formula; space group; functional; remark; formation energy [eV atom⁻¹]
C2 K1 Pd1 Rb1; P3m1; HSE06; -; -0.05
Cs2 F6 Re1; P-3m1; SevenNet-0+D3(BJ) (machine-learned potential); -; -2.50
N2 Zr1; I4/mcm; r2SCAN; -; -0.95
Ge1 S1 Se1; C2/c; r²SCAN+D4; -; -0.35
Ir1 Lu1 O6 Rb2; Fm-3m; r2SCAN; -; -1.84
Bi2 Ge1 S4; R-3m; r2SCAN; doubtful: it includes the strain energy of another functional's geometry; -0.32
Au1 Ba2 Sr2; P4/mmm; r2SCAN; -; -0.35
O4 Si1 Sn1; Cmmm; WC; -; -2.11
SrMgAg2Al2; P-3m1; r2SCAN; -; -0.24
Ni2 Rh1 Ta1; P4/mmm; r2SCAN; -; -0.45
B1 Ga1 Hf1 O5; P21/c; r2SCAN; -; -2.83
Ga5AlSb6; P31m; LDA; doubtful: it includes the strain energy of another functional's geometry; -0.12
C1 Cl2 O1 Pt1; P42/m; r²SCAN+rVV10; -; -0.68
Bi2 Te1 Zr6; Amm2; r2SCAN; -; -0.47
As1 P2 Ru3 Ti3; P-6; r²SCAN+rVV10; -; -1.02
Bi14 Mo1 O24; P1; r2SCAN; -; -1.39